crystal; symmetry; case; theory; result; experiment
Hf8C3N4; C2/m; Sn substituting for Hf (next to 1 C and 4 N), 1 in 16; PBEsol; D(E) averaged from about 0.4 eV below to about 0.4 eV above EF 0.275 states/eV per atom; -
D022 Ni3W; -; -; SevenNet-l3i5 (machine-learned potential); softest optical mode frequency at q = 0 (negative if unstable) 124.1 1/cm; -
Ti6ZnTe2; P-62m; neutral Ti vacancy (11-fold site), 27-atom cell, from the pure elements; r2SCAN; defect formation enthalpy ΔHf 1.37 eV; -
orthorhombic Au4Tl2S3; Pmmn; (121) surface plane; r2SCAN; surface energy 0.35 J m⁻²; -
KSi2O4(OH); C2/m; -; r2SCAN; "energy above hull (E_hull) 0.0 meV atom⁻¹; cohesive energy 5.55 eV/atom; mass density 2.37 g/cm³"; KSi2O4(OH) (phase not stated): density = 2.417 g/cm³ (orthorhombic)
monoclinic Sr2NaTeO6; P21/c; -; r2SCAN; "n(Te 5s) per atom summed over filled states 0.6; centre of gravity of the occupied Te 5s states with respect to the Fermi energy -8.47 eV; n(Te 5p) per atom summed over filled states 1.2; centre of gravity of the occupied Te 5p states with respect to the Fermi energy -4.63 eV; n(O 2p) per atom summed over filled states 5.1; centre of gravity of the occupied O 2p states with respect to the Fermi energy -1.78 eV"; -
lorándite TlAsS2(001) covered by cubic SrZrO3(100); -; -; r²SCAN+rVV10; "work of separation 0.84 J m⁻²; shortest interfacial contact distance 2.67 Å; interfacial dipole -0.16 eV"; -
tetragonal Cu2CaSiS4; I-42m; -; r2SCAN; highest polar longitudinal optical phonon frequency 550 1/cm; -